Calculated properties

Q: What does r²SCAN give for the 99Ru Mössbauer effect in AlGa2RuBa in P4/mmm?
A: The isomeric shift of ruthenium referred to Ru metal is -0.23 mm/s, the Ru quadrupole coupling constant is 0.03 mm/s, the EFG tensor eigenvalue V$_{zz}$ for Ru is 0.41 ×10²¹ V/m² and the ruthenium electric field gradient (EFG) asymmetry parameter is 0.00.

Task: estimate the r²SCAN result for the 99Ru Mössbauer effect in Zr$_4$Ru$_2$Rh in R-3m.
Answer: isomeric shift of ruthenium referred to Ru metal 0.27 mm/s, Ru quadrupole coupling constant -0.04 mm/s, EFG tensor eigenvalue V$_{zz}$ for Ru -0.58 ×10²¹ V/m² and ruthenium electric field gradient (EFG) asymmetry parameter 0.00

Q: What does r²SCAN give for the 99Ru Mössbauer spectrum of TaNiRuRh in Pmmm?
A: The isomeric shift of ruthenium referred to Ru metal is -0.03 mm/s, the Ru quadrupole coupling constant is -0.37 mm/s, the EFG tensor eigenvalue V$_{zz}$ for Ru is -4.76 ×10²¹ V/m² and the ruthenium electric field gradient (EFG) asymmetry parameter is 0.96.

Q: What does r²SCAN give for the 99Ru Mössbauer effect in Y$_2$NbRuSi$_2$ in P-4m2?
A: The isomeric shift of ruthenium referred to Ru metal is -0.25 mm/s, the Ru quadrupole coupling constant is 0.39 mm/s, the EFG tensor eigenvalue V$_{zz}$ for Ru is 5.06 ×10²¹ V/m² and the ruthenium electric field gradient (EFG) asymmetry parameter is 0.00.

Q: What does r²SCAN give for the 99Ru Mössbauer effect in Y$_2$RuSn$_2$ in C2/m?
A: The isomeric shift of ruthenium referred to Ru metal is -0.35 mm/s, the Ru quadrupole coupling constant is 0.46 mm/s, the EFG tensor eigenvalue V$_{zz}$ for Ru is 5.94 ×10²¹ V/m² and the ruthenium electric field gradient (EFG) asymmetry parameter is 0.04.

Task: estimate the r²SCAN result for the 99Ru Mössbauer effect in LaYRu$_2$Ga$_2$ in P-3m1.
Answer: isomeric shift of ruthenium referred to Ru metal -0.09 mm/s, Ru quadrupole coupling constant 0.60 mm/s, EFG tensor eigenvalue V$_{zz}$ for Ru 7.76 ×10²¹ V/m² and ruthenium electric field gradient (EFG) asymmetry parameter 0.00

Task: estimate the r²SCAN result for the 99Ru Mössbauer effect in LaRuIn$_5$ in P4/mmm.
Answer: isomeric shift of ruthenium referred to Ru metal -0.59 mm/s and Ru quadrupole coupling constant -0.01 mm/s

Q: What does r²SCAN give for the 99Ru Mössbauer effect in HfNiRuAl in F-43m?
A: The isomeric shift of ruthenium referred to Ru metal is -0.12 mm/s and the Ru quadrupole coupling constant is 0.00 mm/s.

Q: What does r²SCAN give for the 99Ru Mössbauer effect in Ti$_3$Ru in Immm?
A: The isomeric shift of ruthenium referred to Ru metal is 0.15 mm/s, the Ru quadrupole coupling constant is 0.36 mm/s, the EFG tensor eigenvalue V$_{zz}$ for Ru is 4.63 ×10²¹ V/m² and the ruthenium electric field gradient (EFG) asymmetry parameter is 0.76.

Q: What does r²SCAN give for the 99Ru Mössbauer effect in NbRuRhIr in Pmmm?
A: The isomeric shift of ruthenium referred to Ru metal is -0.07 mm/s, the Ru quadrupole coupling constant is -0.12 mm/s, the EFG tensor eigenvalue V$_{zz}$ for Ru is -1.61 ×10²¹ V/m² and the ruthenium electric field gradient (EFG) asymmetry parameter is 0.55.

Task: estimate the r²SCAN result for the 99Ru Mössbauer effect in Y$_4$RuSe$_3$ in Cmmm.
Answer: isomeric shift of ruthenium referred to Ru metal 0.40 mm/s, Ru quadrupole coupling constant 1.64 mm/s, EFG tensor eigenvalue V$_{zz}$ for Ru 21.2 ×10²¹ V/m² and ruthenium electric field gradient (EFG) asymmetry parameter 0.49

Q: What does r²SCAN give for the 99Ru Mössbauer spectrum of LaRuB4 in Pbam?
A: The isomeric shift of ruthenium referred to Ru metal is -0.27 mm/s, the Ru quadrupole coupling constant is 0.47 mm/s, the EFG tensor eigenvalue V$_{zz}$ for Ru is 6.07 ×10²¹ V/m² and the ruthenium electric field gradient (EFG) asymmetry parameter is 0.19.